Calculated properties

With r2SCAN meta-GGA, we obtain for Zr2Fe2Al (Immm, no. 71) an elastic modulus c11 of 186 GPa, an elastic modulus c12 of 87.3 GPa, an elastic modulus c13 of 96.9 GPa, an elastic modulus c22 of 223 GPa, an elastic modulus c23 of 58.6 GPa and an elastic modulus c33 of 169 GPa.
With r2SCAN meta-GGA, we obtain for Y2Ni7Al12 (P-6) an elastic modulus c11 of 183 GPa, an elastic modulus c12 of 110 GPa, an elastic modulus c13 of 77.2 GPa, an elastic modulus c33 of 248 GPa and an elastic modulus c44 of 72.9 GPa.
With r2SCAN meta-GGA, we obtain for WRuPd (Cmcm, no. 63) an elastic modulus c44 of 63.2 GPa, an elastic modulus c55 of 114 GPa and an elastic modulus c66 of 115 GPa.
Calculations on Mg8In3 (C2/m, no. 12) with r2SCAN meta-GGA yield an elastic modulus c44 of 19.3 GPa, an elastic modulus c55 of 21.0 GPa, an elastic modulus c66 of 21.6 GPa, an elastic modulus c15 of -1.7 GPa, an elastic modulus c25 of 2.4 GPa and an elastic modulus c35 of -1.8 GPa.
With r2SCAN meta-GGA, we obtain for Y2CoRhC (P4/mmm, no. 123) an elastic modulus c11 of 229 GPa, an elastic modulus c12 of 58.7 GPa, an elastic modulus c13 of 48.8 GPa, an elastic modulus c33 of 341 GPa, an elastic modulus c44 of 36.2 GPa and an elastic modulus c66 of 49.3 GPa.
Calculations on Pr8B7Cl7 (P-1) with r2SCAN meta-GGA yield an elastic modulus c44 of 25.2 GPa, an elastic modulus c55 of 31.4 GPa, an elastic modulus c66 of 40.1 GPa, an elastic modulus c14 of 1.2 GPa, an elastic modulus c15 of -0.4 GPa and an elastic modulus c16 of 0.0 GPa.
Calculations on Hf3Ni4As4 (Pm) with r2SCAN meta-GGA yield an elastic modulus c11 of 225 GPa, an elastic modulus c12 of 102 GPa, an elastic modulus c13 of 101 GPa, an elastic modulus c22 of 234 GPa, an elastic modulus c23 of 114 GPa and an elastic modulus c33 of 266 GPa.
With r²SCAN+U, we obtain for Hf2MoO6 (P-1) an elastic modulus c45 of -3.5 GPa, an elastic modulus c46 of -0.5 GPa and an elastic modulus c56 of -13.7 GPa.
With r2SCAN meta-GGA, we obtain for Ta5Au (Cmmm, no. 65) an elastic modulus c44 of 86.4 GPa, an elastic modulus c55 of 71.1 GPa and an elastic modulus c66 of 65.8 GPa.
With r2SCAN meta-GGA, we obtain for SrCr6S8 (R-3, no. 148) an elastic modulus c15 of 0.8 GPa.
With r2SCAN meta-GGA, we obtain for V2W2Mo3 (C2/m, no. 12) an elastic modulus c44 of 93.9 GPa, an elastic modulus c55 of 107 GPa, an elastic modulus c66 of 87.5 GPa, an elastic modulus c15 of -30.6 GPa, an elastic modulus c25 of 1.8 GPa and an elastic modulus c35 of 26.4 GPa.
Calculations on La3Ni6Zn5 (Immm, no. 71) with r2SCAN meta-GGA yield an elastic modulus c44 of 35.0 GPa, an elastic modulus c55 of 58.3 GPa and an elastic modulus c66 of 5.9 GPa.
Calculations on C2H6ClCuSe (P21/c, no. 14) with r²SCAN+rVV10 yield an elastic modulus c46 of -1.0 GPa.
With r2SCAN meta-GGA, we obtain for Sr3Zn2In3 (Cmcm, no. 63) an elastic modulus c11 of 66.4 GPa, an elastic modulus c12 of 27.7 GPa, an elastic modulus c13 of 25.9 GPa, an elastic modulus c22 of 56.9 GPa, an elastic modulus c23 of 20.6 GPa and an elastic modulus c33 of 65.8 GPa.
With r²SCAN+U, we obtain for CeVSbO6 (P-31c, no. 163) an elastic modulus c11 of 277 GPa, an elastic modulus c12 of 156 GPa, an elastic modulus c13 of 124 GPa, an elastic modulus c33 of 194 GPa, an elastic modulus c44 of 73.4 GPa and an elastic modulus c15 of 23.6 GPa.
With r2SCAN meta-GGA, we obtain for La2PdSi (Amm2, no. 38) an elastic modulus c44 of 14.9 GPa, an elastic modulus c55 of 28.4 GPa and an elastic modulus c66 of 32.0 GPa.
With r2SCAN meta-GGA, we obtain for HfZnGe2 (P4/nmm, no. 129) an elastic modulus c11 of 220 GPa, an elastic modulus c12 of 73.0 GPa, an elastic modulus c13 of 77.9 GPa, an elastic modulus c33 of 150 GPa, an elastic modulus c44 of 72.1 GPa and an elastic modulus c66 of 91.2 GPa.
Calculations on NaCuC2 (P4/mmm, no. 123) with r2SCAN meta-GGA yield an elastic modulus c11 of 46.0 GPa, an elastic modulus c12 of 14.7 GPa, an elastic modulus c13 of 3.2 GPa, an elastic modulus c33 of 453 GPa, an elastic modulus c44 of 3.4 GPa and an elastic modulus c66 of 16.6 GPa.
Calculations on Co3Ni5 (Pmm2, no. 25) with r2SCAN meta-GGA yield an elastic modulus c44 of 78.9 GPa, an elastic modulus c55 of 61.3 GPa and an elastic modulus c66 of 71.0 GPa.
Calculations on C12H12BiCl3N2 (P-1) with r²SCAN+rVV10 yield an elastic modulus c45 of 0.7 GPa, an elastic modulus c46 of 0.5 GPa and an elastic modulus c56 of -0.5 GPa.
With r2SCAN meta-GGA, we obtain for NiCr2S4 (C2/m, no. 12) an elastic modulus c11 of 134 GPa, an elastic modulus c12 of 33.5 GPa, an elastic modulus c13 of 43.9 GPa, an elastic modulus c22 of 176 GPa, an elastic modulus c23 of 57.4 GPa and an elastic modulus c33 of 160 GPa.
With r²SCAN+rVV10, we obtain for Ca2ScHfBi4 (P2/m, no. 10) an elastic modulus c11 of 83.8 GPa, an elastic modulus c12 of 28.8 GPa, an elastic modulus c13 of 41.9 GPa, an elastic modulus c22 of 84.0 GPa, an elastic modulus c23 of 42.1 GPa and an elastic modulus c33 of 74.6 GPa.
Calculations on CsRbC2 (Pnma) with r2SCAN meta-GGA yield an elastic modulus c44 of 5.9 GPa, an elastic modulus c55 of 7.4 GPa and an elastic modulus c66 of 6.3 GPa.
Calculations on Cu5Au (P-62m, no. 189) with r2SCAN meta-GGA yield an elastic modulus c11 of 220 GPa, an elastic modulus c12 of 149 GPa, an elastic modulus c13 of 112 GPa, an elastic modulus c33 of 250 GPa and an elastic modulus c44 of 40.2 GPa.
With r2SCAN meta-GGA, we obtain for CuGaTeS (Cc, no. 9) an elastic modulus c44 of 46.0 GPa, an elastic modulus c55 of 46.3 GPa, an elastic modulus c66 of 22.0 GPa, an elastic modulus c15 of -1.6 GPa, an elastic modulus c25 of 1.8 GPa and an elastic modulus c35 of -0.3 GPa.
With r2SCAN meta-GGA, we obtain for MgPd6Al8 (R-3, no. 148) an elastic modulus c15 of -5.4 GPa.
Calculations on AlVTe2O8 (P21/c, no. 14) with r²SCAN+rVV10 yield an elastic modulus c46 of -1.4 GPa.
With r2SCAN meta-GGA, we obtain for La2AgAlS5 (Cmc21, no. 36) an elastic modulus c44 of 21.1 GPa, an elastic modulus c55 of 42.7 GPa and an elastic modulus c66 of 32.7 GPa.
Calculations on MnPd2Ag (P4/mmm, no. 123) with r2SCAN meta-GGA yield an elastic modulus c11 of 190 GPa, an elastic modulus c12 of 87.4 GPa, an elastic modulus c13 of 129 GPa, an elastic modulus c33 of 165 GPa, an elastic modulus c44 of 71.1 GPa and an elastic modulus c66 of 48.4 GPa.
Calculations on Sc2Zr (C2/m, no. 12) with r2SCAN meta-GGA yield an elastic modulus c44 of 39.0 GPa, an elastic modulus c55 of 40.0 GPa, an elastic modulus c66 of 38.4 GPa, an elastic modulus c15 of 1.1 GPa, an elastic modulus c25 of 3.9 GPa and an elastic modulus c35 of 1.8 GPa.
Calculations on AgCuCdSiSe4 (I-4, no. 82) with r2SCAN meta-GGA yield an elastic modulus c11 of 80.8 GPa, an elastic modulus c12 of 54.7 GPa, an elastic modulus c13 of 52.0 GPa, an elastic modulus c33 of 72.6 GPa, an elastic modulus c44 of 26.0 GPa and an elastic modulus c66 of 27.1 GPa.
With r2SCAN meta-GGA, we obtain for beta-Ga2Se3 an elastic modulus c46 of -8.4 GPa.